Computed values

Co2MnNi6 (space group #12) by HSE06 → unit-cell volume 210.1 Å³, number of formula units Z 2, volume per atom 11.67 Å³
La2AlInO6 (space group #148) by SCAN+rVV10 → cell volume (hexagonal axes) 369.9 Å³, number of formula units Z 3
La2Hg3Zn (space group #191) by r2SCAN → cell volume 309.0 Å³, number of atoms in the cell 12
WS3 (space group #113) by PET-OMAD-S (machine-learned potential) → unit cell volume 399.5 Å³, number of atoms in the cell 16